Simulation summary

1. K2Tl(CO3)2 in C2/m: r2SCAN formation energy relative to the convex hull 54 meV per atom, atomisation energy per atom 4.84 eV atom⁻¹, density of states at the Fermi level 0.09 per eV per atom, Sommerfeld constant without mass enhancement 2.2 mJ/(mol K²), crystal density 4.16 g cm⁻³, formation energy E_f calculated with spin–orbit coupling (SOC) -1.544 eV atom⁻¹